Simulation summary

* potassium tin hydride (KSnH) in P21/m, #11: r2SCAN+rVV10 electron effective mass along b 0.077 mₑ, electron mass 13° off the ab-plane normal 0.23 mₑ, electron mass 13° off the a-axis 3.0 mₑ
* scandium vanadium oxide (Sc3VO6) in Ia-3, #206: r2SCAN+U volume per atom 12 Å^3/atom